PET-OMAD-S (machine-learned potential) predicts that GaIn4Sb5 (Imm2) has a volume of the unit cell of 666.3 Å³ and a number of formula units Z of 2. HISS predicts that Mg4LaAl3 (P4/mmm) has a volume of the unit cell of 192.9 Å³ and a number of atoms in the cell of 8. PET-OMat-S (machine-learned potential) predicts that cubic LaAlO3 has a volume of the unit cell (5 atoms) of 55.31 Å³. MACE-MPA-0 (machine-learned potential) gives LaCo (P6_3/mmc) a volume of the unit cell of 89.75 Å³ and a number of formula units Z of 2. r2SCAN predicts that Co2TaAl (Fm-3m) has a volume of the unit cell of 207.2 Å³, a number of formula units Z of 4 and a volume per atom of 12.95 Å³. SevenNet-0 (machine-learned potential) gives BaVNiP2 (I-4m2) a volume of the unit cell of 193.0 Å³ and a number of atoms in the cell of 10. HSE06 gives wurtz-stannite Ag2CdSiS4 a volume of the unit cell (Z = 2) of 360.2 Å³. rigid-ion Morse (force field) predicts that ilmenite MgTiO3 has a volume of the unit cell (hexagonal axes) of 317.1 Å³ and a number of formula units Z of 6. B3LYP gives CaMgSi (Pnma) a volume of the unit cell (12 atoms) of 278.0 Å³ and a volume per atom of 23.17 Å³. PET-OMAD-S+D3(BJ) (machine-learned potential) gives Ga2Te5 (C2/m) a volume of the unit cell of 392.8 Å³ and a number of atoms in the cell of 14. PET-OMat-S (machine-learned potential) gives InGaO3 (R3c) a volume of the unit cell (hexagonal axes, Z = 6) of 345.7 Å³ and a volume per atom of 11.52 Å³. r2SCAN gives Cu2MgSnS4 (I-42m) a volume of the unit cell of 330.6 Å³ and a number of atoms in the cell of 16. vdW-DF predicts that In2AlGaS4 (I-42m) has a volume of the unit cell of 413.7 Å³ and a number of formula units Z of 2. PET-OMat-S (machine-learned potential) predicts that ScCo3B2 (P6/mmm) has a volume of the unit cell (6 atoms) of 61.43 Å³. r2SCAN gives KAlSi (Cmcm) a volume of the unit cell (12 atoms) of 350.6 Å³ and a volume per atom of 29.22 Å³.